Computed values

Ziman's formula (on r2SCAN's electron-phonon coupling, with PBEsol's spin-orbit correction) predicts that BaLaPb (space group I4/mmm) has a relative increase in electron-phonon resistivity with temperature at room temperature in r²SCAN (spin-orbit correction included, if any) of 0.336 % per K.

Ziman's formula (on r2SCAN's electron-phonon coupling, with PBEsol's spin-orbit correction) gives NbW7 (space group P4/mmm) a relative increase in electron-phonon resistivity with temperature at room temperature in r²SCAN (spin-orbit correction included, if any) of 0.372 % per K.

Ziman's formula (on r2SCAN's electron-phonon coupling, with PBEsol's spin-orbit correction) predicts that Hf3AlN (space group Cmcm) has a relative increase in electron-phonon resistivity with temperature at room temperature in r²SCAN (spin-orbit correction included, if any) of 0.381 % per K.

Ziman's formula (on r2SCAN's electron-phonon coupling, with PBEsol's spin-orbit correction) predicts that tetradymite-type Hf2PTe2 (space group R-3m) has a relative increase in electron-phonon resistivity with temperature at room temperature in r²SCAN (spin-orbit correction included, if any) of 0.355 % per K.